GGA-PBEsol run on HfPd₂Te₆ [No. 148] finished: unit cell volume (hexagonal axes, 27 atoms) = 703.5 Å³
GGA-PBE run on ScGa₂AlO₆ [No. 146] finished: unit cell volume (hexagonal axes, 30 atoms) = 305.5 Å³
r²SCAN run on CaNiSn [Pnma] finished: volume of the conventional unit cell = 249.6 Å³, number of atoms in the cell = 12
GGA-PBE run on AgFeAs [P4/nmm] finished: volume of the unit cell (6 atoms) = 93.61 Å³